GGA-PBEsol predicts that Fe2PtCo (I4/mmm, tetragonal) has a volume of the unit cell of 97.06 Å³, a number of formula units Z of 2 and a volume per atom of 12.13 Å³.

r²SCAN predicts that TiCu3AgAl (Amm2) has a volume of the conventional unit cell (Z = 2) of 164.4 Å³.

r²SCAN+rVV10 gives CsCu3Te2 (P-3m1, trigonal) a unit-cell volume of 198.1 Å³ and a number of formula units Z of 1.

PET-OMat-S+D3(BJ) (machine-learned potential) gives CdZnAs2S6 (C2, monoclinic) a unit-cell volume of 433.9 Å³ and a number of formula units Z of 2.

PET-MAD-S 1.6 (machine-learned potential) predicts that YScCu2 (P4/mmm, tetragonal) has a volume of the unit cell (4 atoms) of 75.62 Å³.

r²SCAN gives Er2Rh3Si (R-3m, rhombohedral) a unit-cell volume (hexagonal axes, 18 atoms) of 302.6 Å³.

PET-OMAD-S (machine-learned potential) gives M-carbon (C) (C2/m) a unit cell volume of 94.16 Å³ and a number of atoms in the cell of 16.

r²SCAN+rVV10 gives V3Ni (Pm-3n, cubic) a conventional cell volume of 99.12 Å³ and a number of formula units Z of 2.

optB86b-vdW predicts that yttrium vanadate (YVO4) (I4_1/amd, tetragonal) has a conventional cell volume (24 atoms) of 320.2 Å³.

r²SCAN+rVV10 gives MgPt2Co (C2/m) a unit cell volume (8 atoms) of 113.5 Å³.

PET-OMat-S (machine-learned potential) predicts that Sc6Ru5Sn (Immm, orthorhombic) has a unit-cell volume (Z = 2) of 418.1 Å³.

PBE+D3(BJ) gives AlBNSb (P-6m2, hexagonal) a unit cell volume of 64.19 Å³ and a number of formula units Z of 1.